First-principles data

Crystal  Symmetry  Case  Functional  Remark  Defect formation enthalpy ΔHf [eV]
hexagonal CoNi6Pt  P-6m2, No. 187  neutral point defect Pt_Ni (site 1 of 2), 24-atom cell, from the pure elements  DFT-HSE06  doubtful: it includes the strain energy of another functional's geometry  -0.31
tetragonal MoO12W4  I4/mmm, No. 139  neutral point defect V_W, 34-atom cell, from the pure elements  DFT (LDA)  doubtful: it includes the strain energy of another functional's geometry  -1.65
Ca4MgAg3  P4/mmm  neutral Ca vacancy, 32-atom cell, from the pure elements  PET-MAD-S 1.6 (machine-learned potential)  -  0.76
tetragonal GaPt12Y3  P4/mmm, No. 123  neutral point defect V_Pt (site 4 of 5), 32-atom cell, from the pure elements  DFT-PBEsol  -  1.57
CrFeRh14  P4/mmm  neutral Rh vacancy (site 2 of 5), 32-atom cell, from the pure elements  DFT-PBEsol  -  1.66
rhombohedral Ge2HfZr  R-3m, No. 166  neutral point defect Hf_Zr, 28-atom cell, from the pure elements  vdW-DF3-opt1  doubtful: it includes the strain energy of another functional's geometry  0.34
BiSb2Te3  P-3m1  neutral Te vacancy, site 2d at 1/3 2/3 0.06, Te-rich  r2SCAN+rVV10  -  1.63
cubic LiPd2  Fd-3m, No. 227  neutral point defect V_Li, 24-atom cell, Li-rich  DFT (LDA)  doubtful: it includes the strain energy of another functional's geometry  2.76
monoclinic Ag2S4SiZn  Pc, No. 7  neutral point defect V_Ag, site 2a at 0.23 0.32 0.75, Ag-rich  DFT-r2SCAN  -  1.13
rhombohedral BrCl2Rb  R-3m, No. 166  neutral point defect Br_Cl, 48-atom cell, from the pure elements  WC  -  0.20
Fr2KRuF6  Fm-3m  neutral Ru interstitial, 30-atom cell, from the pure elements  DFT-PBEsol  -  6.58
trigonal Ag7Au3Sn  P3m1, No. 156  neutral point defect O_i, 33-atom cell, from the pure elements  DFT-r2SCAN  doubtful: a reported test of magnetic order or of stability may not show what is said of it  -0.70